DFT results

GdCoSi in P4/nmm was studied in r²SCAN, where its Gd RMS displacement per axis at 298 K equals 0.075 Å, its Co RMS displacement per axis at 298 K equals 0.067 Å and its Si RMS displacement per axis at 298 K equals 0.074 Å.
Mg6ZnVO8 in P4/mmm was studied in r2SCAN+U, where its Mg RMS displacement per axis at 298 K equals 0.065 Å, its Zn RMS displacement per axis at 298 K equals 0.068 Å, its V RMS displacement per axis at 298 K equals 0.054 Å and its O RMS displacement per axis at 298 K equals 0.065 Å.
Ca2MoF8 in C2/m was studied in r2SCAN+U, where its Ca RMS displacement per axis at 298 K equals 0.097 Å, its Mo RMS displacement per axis at 298 K equals 0.084 Å and its F RMS displacement per axis at 298 K equals 0.116 Å.
Within r²SCAN, LaPdIn in P-62m is found to have a La RMS displacement per axis at 298 K of 0.100 Å, a Pd RMS displacement per axis at 298 K of 0.111 Å and an In RMS displacement per axis at 298 K of 0.102 Å.
normal spinel MgAl2O4 was studied in r²SCAN, where its Mg RMS displacement per axis at 298 K equals 0.063 Å, its Al RMS displacement per axis at 298 K equals 0.057 Å and its O RMS displacement per axis at 298 K equals 0.062 Å.
Within r²SCAN, type-II clathrate Si is found to have a Si RMS displacement per axis at 298 K of 0.078 Å.
Within r²SCAN, Hf4Co7Ge6 in Im-3m is found to have a Hf RMS displacement per axis at 298 K of 0.069 Å, a Co RMS displacement per axis at 298 K of 0.064 Å and a Ge RMS displacement per axis at 298 K of 0.064 Å.
Within r2SCAN+rVV10, Rb2AgPS4 in P-1 is found to have a Rb RMS displacement per axis at 298 K of 0.173 Å, an Ag RMS displacement per axis at 298 K of 0.175 Å, a P RMS displacement per axis at 298 K of 0.120 Å and a S RMS displacement per axis at 298 K of 0.142 Å.
ZnNi2IrO6 in R3 was studied in r2SCAN+U, where its Zn RMS displacement per axis at 298 K equals 0.082 Å, its Ni RMS displacement per axis at 298 K equals 0.066 Å, its Ir RMS displacement per axis at 298 K equals 0.055 Å and its O RMS displacement per axis at 298 K equals 0.075 Å.
Li3Ga(BO3)2 in P-1 was studied in r²SCAN, where its Li RMS displacement per axis at 298 K equals 0.112 Å, its Ga RMS displacement per axis at 298 K equals 0.079 Å, its B RMS displacement per axis at 298 K equals 0.081 Å and its O RMS displacement per axis at 298 K equals 0.094 Å.
CoAl2Cr3S8 in R3m was studied in r²SCAN, where its Co RMS displacement per axis at 298 K equals 0.087 Å, its Al RMS displacement per axis at 298 K equals 0.081 Å, its Cr RMS displacement per axis at 298 K equals 0.074 Å and its S RMS displacement per axis at 298 K equals 0.078 Å.
Within r²SCAN, SrBi2O6 in P-31m is found to have a Sr RMS displacement per axis at 298 K of 0.094 Å, a Bi RMS displacement per axis at 298 K of 0.079 Å and an O RMS displacement per axis at 298 K of 0.102 Å.
kutnahorite (CaMn(CO3)2) was studied in r2SCAN+U, where its Ca RMS displacement per axis at 298 K equals 0.093 Å, its Mn RMS displacement per axis at 298 K equals 0.089 Å, its C RMS displacement per axis at 298 K equals 0.086 Å and its O RMS displacement per axis at 298 K equals 0.108 Å.
NiPtGeO6 in P-31c was studied in r2SCAN+U, where its Ni RMS displacement per axis at 298 K equals 0.066 Å, its Pt RMS displacement per axis at 298 K equals 0.052 Å, its Ge RMS displacement per axis at 298 K equals 0.062 Å and its O RMS displacement per axis at 298 K equals 0.072 Å.
Within r²SCAN, SrGa2S4 in Cccm is found to have a Sr RMS displacement per axis at 298 K of 0.114 Å, a Ga RMS displacement per axis at 298 K of 0.100 Å and a S RMS displacement per axis at 298 K of 0.103 Å.
Within r²SCAN, AlCrRhO6 in P4_2nm is found to have an Al RMS displacement per axis at 298 K of 0.059 Å, a Cr RMS displacement per axis at 298 K of 0.059 Å, a Rh RMS displacement per axis at 298 K of 0.048 Å and an O RMS displacement per axis at 298 K of 0.065 Å.
NaTlF4 in P3_121 was studied in r²SCAN, where its Na RMS displacement per axis at 298 K equals 0.123 Å, its Tl RMS displacement per axis at 298 K equals 0.087 Å and its F RMS displacement per axis at 298 K equals 0.123 Å.
Within r²SCAN, Mg3Ti2O7 in Cmc2_1 is found to have a Mg RMS displacement per axis at 298 K of 0.082 Å, a Ti RMS displacement per axis at 298 K of 0.064 Å and an O RMS displacement per axis at 298 K of 0.076 Å.
MnInCrS4 in Imma was studied in r²SCAN, where its Mn RMS displacement per axis at 298 K equals 0.095 Å, its In RMS displacement per axis at 298 K equals 0.096 Å, its Cr RMS displacement per axis at 298 K equals 0.080 Å and its S RMS displacement per axis at 298 K equals 0.088 Å.
rhombohedral CaUO4 was studied in r²SCAN, where its Ca RMS displacement per axis at 298 K equals 0.076 Å, its U RMS displacement per axis at 298 K equals 0.055 Å and its O RMS displacement per axis at 298 K equals 0.078 Å.
Within r²SCAN, L12 NbIr3 is found to have a Nb RMS displacement per axis at 298 K of 0.051 Å and an Ir RMS displacement per axis at 298 K of 0.048 Å.
Within r2SCAN+rVV10, NdPdBi in F-43m is found to have a Nd RMS displacement per axis at 298 K of 0.079 Å, a Pd RMS displacement per axis at 298 K of 0.093 Å and a Bi RMS displacement per axis at 298 K of 0.079 Å.
Within r²SCAN, A-type Lu2O3 is found to have a Lu RMS displacement per axis at 298 K of 0.071 Å and an O RMS displacement per axis at 298 K of 0.087 Å.
Within r2SCAN+rVV10, CdZnTe2 in I-42d is found to have a Cd RMS displacement per axis at 298 K of 0.142 Å, a Zn RMS displacement per axis at 298 K of 0.132 Å and a Te RMS displacement per axis at 298 K of 0.117 Å.